First-principles data

r2SCAN run on ErNiAl [P-62m] finished: interband ε2 (0.5 eV) = 49, interband ε2 (0.75 eV) = 40, interband ε2 (1 eV) = 30, interband ε2 (1.25 eV) = 25, interband ε2 (1.5 eV) = 15, interband ε2 (2 eV) = 20
r2SCAN run on rhombohedral Ba2PdZn6Ga [No. 166] finished: quadrupole coupling size (Pd) = 25.0 MHz, highest NQR line (Pd) = 7.51 MHz, field gradient Vzz (Zn) = -6.78 ×10²¹ V/m², field gradient's asymmetry (Zn) = 0.00, quadrupole coupling size (Zn) = 20.0 MHz, highest NQR line (Zn) = 6.00 MHz